AsBr3Mg6P2 (space group R32) | DFT-PBE | unit cell volume (hexagonal axes): 918.1 Å³ | number of formula units Z: 3
(NO2F)2(ClF) (space group Pm) | DFT (r2SCAN) | unit cell volume: 194.5 Å³ | number of atoms in the cell: 10